Formula & Space group & Theory & Remark & Result \\
\hline
CmS$_2$ & Fm-3m & r²SCAN & - & volume of the unit cell 282.0 Å³; number of atoms in the cell 12 \\
Pd$_2$GaTe & P2$_1$/c & r²SCAN & - & volume of the unit cell (16 atoms) 304.6 Å³ \\
bcc Sr & - & rev-vdW-DF2 & - & volume of the unit cell 110.5 Å³; number of atoms in the cell 2 \\
BaCaTi$_2$O$_6$ & I-42m & rigid-ion Morse (force field) & doubtful & volume of the unit cell 243.1 Å³; number of formula units Z 2; volume per atom 12.16 Å³ \\
CsYHgSe3 & Cmcm & PET-OMat-S+D3(BJ) (machine-learned potential) & - & volume of the unit cell (24 atoms) 738.9 Å³ \\
MoPtSi & Pnma & PET-MAD-S 1.6 (machine-learned potential) & - & volume of the unit cell 171.6 Å³; number of atoms in the cell 12 \\
CdI2-type SiS2 & P-3m1 & HSE06+D3(BJ) & - & volume of the unit cell (3 atoms) 51.21 Å³ \\
ordered In$_{3.5}$Ga$_{1.5}$Sn & P2/m & r²SCAN & - & volume of the unit cell (12 atoms) 320.9 Å³ \\
Zn$_3$In$_3$As$_2$PTe$_3$ & Cm & r²SCAN & - & volume of the unit cell 674.0 Å³; number of formula units Z 2 \\
Rh$_4$Co$_5$ & I4/mmm & PET-OMat-S (machine-learned potential) & - & volume of the unit cell 222.5 Å³; number of atoms in the cell 18; volume per atom 12.36 Å³ \\
Mn$_4$Fe$_3$Sb$_3$ & Amm2 & r²SCAN+rVV10 & - & volume of the unit cell 678.0 Å³; number of formula units Z 4 \\
full-Heusler FeCo$_2$Ge & - & GGA-PBE & - & volume of the unit cell 188.6 Å³; number of atoms in the cell 16; volume per atom 11.79 Å³ \\
YLuVAsO$_8$ & I-4m2 & r²SCAN+D3(BJ)-ATM & - & volume of the unit cell (24 atoms) 308.6 Å³; volume per atom 12.86 Å³ \\
Ba$_8$Mg$_2$In & Immm & r²SCAN & - & volume of the unit cell (22 atoms) 1062 Å³ \\
Fr$_3$AuSn$_4$ & P-4m2 & r²SCAN & - & volume of the unit cell (Z = 1) 372.9 Å³ \\
Mg$_2$RhSi$_2$ & P4/mbm & r²SCAN & - & volume of the unit cell (Z = 2) 161.1 Å³; volume per atom 16.11 Å³ \\
BaGaSi & P-6m2 & HSE & - & volume of the unit cell (Z = 1) 80.21 Å³; volume per atom 26.74 Å³ \\
Sn$_2$GeSi$_2$ & R-3m & HSE & - & volume of the unit cell (hexagonal axes) 784.7 Å³; number of formula units Z 6 \\
Sr$_2$Rh$_2$O$_7$ & Fd-3m & r²SCAN & - & volume of the unit cell 1137 Å³; number of formula units Z 8 \\
PbSi$_2$Ge$_3$ & C222$_1$ & GGA-PBEsol & - & volume of the unit cell 579.3 Å³; number of atoms in the cell 24 \\
chalcopyrite CuInTe$_2$ & - & r²SCAN & - & volume of the unit cell (Z = 4) 485.1 Å³ \\
ThCr2Si2-type LaNi$_2$As$_2$ & - & PET-OMat-S (machine-learned potential) & - & volume of the unit cell (Z = 2) 174.1 Å³ \\
Ca$_2$Co$_2$BSi & Immm & HISS & - & volume of the unit cell (Z = 2) 208.7 Å³ \\
BaSiO$_3$ & C2/c & r²SCAN & - & volume of the unit cell 1027 Å³; number of formula units Z 12 \\